Simulation summary

DFT (r2SCAN) run on CaCrRuP2 (space group I-4m2) finished: log-log slope of magnetic moment versus volume = 0.59, hydrostatic bulk modulus = 92.2 GPa
r²SCAN+U run on CdF6NiTl2 (space group Fm-3m) finished: E_hull = 0.0 meV per atom, density = 7.56 g/cm3, formation energy per atom including spin-orbit coupling = -2.192 eV/atom
DFT (r2SCAN) run on Sr-åkermanite (Sr2MgSi2O7) (space group P-421m) finished: square of the largest thickness-shear coupling factor k = 0.1 %, largest effective e31 of a substrate-clamped film = 0.15 C m⁻², highest piezoelectric harvester figure of merit = 0.4 GPa
DFT (r2SCAN) run on LiO2Tb (space group Pnma) finished: shear modulus = 62.6 GPa, Young's modulus E = 161 GPa, Poisson coefficient = 0.29, density = 6.53 g/cm3, hydrostatic bulk modulus = 127 GPa, universal anisotropy factor AU = 0.24
dielectric-dependent PBE0 run on a-Hf0.9Y0.1O1.95 gate dielectric on 4H-SiC (remark: a learned potential made the glass) finished: calculated electronic band gap of the insulating layer = 6.170 eV
r²SCAN and HSE06 run on Gd5Y11O24 (space group P1) finished: electronic part of the relative permittivity (εel) = 3.61, ionic dielectric constant ε_ion = 9.42, optical refractive index = 1.90, birefringence magnitude = 0.001, normal-incidence reflectance below the band gap = 0.096, electronic polarizability = 67.5 Å³ per formula unit
hybrid DFT (HSE06) run on Li2PaTe3 (space group C2/m) finished: calculated minimum direct band gap = 1.93 eV
r²SCAN+U+rVV10 run on Cl4MnNa2 (space group Cmmm) finished: net magnetization = 0.00 μ_B/atom
DFT (r2SCAN) run on As2CaPdRh (space group I-4m2) finished: main component Vzz of the EFG tensor at Ca = -0.73 ×10²¹ V/m², EFG asymmetry parameter η at the Ca site = 0.00, Ca quadrupolar coupling constant CQ (absolute value) = 0.716 MHz, highest NQR transition frequency for Ca = 0.153 MHz, main component Vzz of the EFG tensor at Rh = 0.77 ×10²¹ V/m², EFG asymmetry parameter η at the Rh site = 0.00
DFT (r2SCAN) run on weberite-type La3O7Ta (space group Cmcm), La/Ta site exchange, charge: 0 finished: formation energy of a close antisite pair = 2.30 eV
PBE0 run on InGaZnO4 (space group P2/m), Al on Ga's site next to Zn on Ga's site, an ordered alloy finished: (-/0) thermodynamic transition level above the valence band edge = 1.08 eV
DFT (r2SCAN) run on B3FeTa(170) surface (space group Cmcm) finished: WF = 4.56 eV